Computed values

Q: What does DFT (r2SCAN) give for Mg4TiN4 (Cmcm)?
A: The mass density is 3.05 g cm⁻³, the energy above the convex hull of competing phases is 123 meV per atom and the cohesive energy E<sub>c</sub> is 4.49 eV atom⁻¹.

Task: estimate the r2SCAN with spin–orbit coupling result for trigonal Ti<sub>3</sub>P<sub>2</sub>S<sub>8</sub> (P-3m1, no. 164).
Answer: magneto-crystalline anisotropy energy E<sub>MCA</sub> -0.010 meV per magnetic atom and spin part of the magnetisation 0.08 T

Task: estimate the DFT-PBEsol result for orthorhombic ScGaAlN<sub>3</sub> (Imm2, no. 44) (-0.75% [010] uniaxial strain).
Answer: unit-cell parameter a 3.007 Å, unit-cell edge length b 4.309 Å, unit-cell parameter c 8.973 Å, mass density 5.247 g cm⁻³, average distance from each atom to its closest neighbor 2.069 Å and minimum distance from N to its nearest neighbors 2.037 Å

Task: estimate the DFT (r2SCAN) result for monoclinic Ca<sub>2</sub>Ti<sub>3</sub>O<sub>8</sub> (1 1 0) (C2/m, no. 12) (outermost layer O, subsurface O and CaTi).
Answer: specific surface energy 0.97 J/m^2